Computed values

trigonal BaCdAsI (space group P-3m1, no. 164), carriers: electrons by full matrix elements in PBEsol, on HSE06's bands → μn computed using full matrix elements 240 cm²/(V s)
rhombohedral Ba3Pd2Bi2S (space group R-3m, no. 166) by DFT (r2SCAN) → mass density 6.89 g/cm³, E_hull (compound itself excluded from the hull) 16 meV per atom, energy of cohesion 3.96 eV per atom, N(EF) 0.52 per eV per atom